Q: What does r2SCAN+rVV10 give for NpInNaBr6 (space group P-31c, #163) (remark: has imaginary modes)?
A: The most negative phonon frequency is -9 cm^-1, the frequency of the highest phonon mode is 205 cm^-1 and the maximum longitudinal phonon frequency at the Gamma point is 205 cm^-1.

Task: estimate the r2SCAN meta-GGA result for Y3Ca2Si3O13 (space group P63/m, #176) (remark: has imaginary modes).
Answer: most negative phonon frequency -52 cm^-1

Task: estimate the r2SCAN meta-GGA result for Ag3SbO4 (space group P4122, #91) (remark: has imaginary modes).
Answer: most negative phonon frequency -23 cm^-1

Q: What does r2SCAN meta-GGA give for GaZnY (space group P63/mmc, #194) (remark: has imaginary modes)?
A: The most negative phonon frequency is -98 cm^-1 and the frequency of the highest phonon mode is 240 cm^-1.

Q: What does r2SCAN meta-GGA give for fcc La (remark: has imaginary modes)?
A: The most negative phonon frequency is -25 cm^-1 and the frequency of the highest phonon mode is 79 cm^-1.

Task: estimate the r2SCAN meta-GGA result for AgGaO2 (space group R3m) (remark: has imaginary modes).
Answer: most negative phonon frequency -54 cm^-1, frequency of the highest phonon mode 654 cm^-1 and maximum longitudinal phonon frequency at the Gamma point 654 cm^-1

Task: estimate the r2SCAN meta-GGA result for AlBiO3 (space group P4mm, #99) (remark: has imaginary modes).
Answer: most negative phonon frequency -41 cm^-1, frequency of the highest phonon mode 804 cm^-1 and maximum longitudinal phonon frequency at the Gamma point 781 cm^-1

Q: What does r2SCAN+rVV10 give for AlBa2Se4 (space group P21/m, #11) (remark: has imaginary modes)?
A: The most negative phonon frequency is -155 cm^-1 and the frequency of the highest phonon mode is 401 cm^-1.

Q: What does r2SCAN meta-GGA give for Bi2O2(SO3) (space group P1) (remark: has imaginary modes)?
A: The most negative phonon frequency is -52 cm^-1, the frequency of the highest phonon mode is 1062 cm^-1 and the maximum longitudinal phonon frequency at the Gamma point is 1062 cm^-1.

Task: estimate the r2SCAN+U result for Pr3Mn2Sb3O14 (space group R-3m) (remark: has imaginary modes).
Answer: most negative phonon frequency -71 cm^-1 and frequency of the highest phonon mode 762 cm^-1

Q: What does r2SCAN+U give for NiCuF4 (space group Cmmm, #65) (remark: has imaginary modes)?
A: The most negative phonon frequency is -168 cm^-1, the frequency of the highest phonon mode is 577 cm^-1 and the maximum longitudinal phonon frequency at the Gamma point is 577 cm^-1.

Task: estimate the r2SCAN meta-GGA result for BaSnGeO5 (space group C2/c) (remark: has imaginary modes).
Answer: most negative phonon frequency -22 cm^-1, frequency of the highest phonon mode 830 cm^-1 and maximum longitudinal phonon frequency at the Gamma point 830 cm^-1